DFT results

orthorhombic Ca2GeSe3 [Immm]; r2SCAN+rVV10; volume 24.7 A^3/atom
Ca2CuZn [Amm2]; r2SCAN meta-GGA; volume 25.0 A^3/atom
Cu2BeSiSe4 [I-4]; r2SCAN meta-GGA; volume 19.7 A^3/atom
tetragonal Fr2(HF2)F2 [P4/mmm]; r2SCAN meta-GGA; volume 22.5 A^3/atom
orthorhombic scandium cobalt iron germanide ScCoFeGe2 [F222]; MACE-MPA-0 (machine-learned potential); volume 14.9 A^3/atom
Ga5Al2As4Sb3 [R3m], -0.5% biaxial strain in the (10-10) plane; r2SCAN+D4; volume 25.0 A^3/atom
hexagonal chromium molybdenum sulfide CrMoS4 [P-6m2]; r2SCAN+rVV10; volume 17.7 A^3/atom
cubic rhodium silicide Rh3Si7 [Im-3m]; r2SCAN meta-GGA; volume 14.5 A^3/atom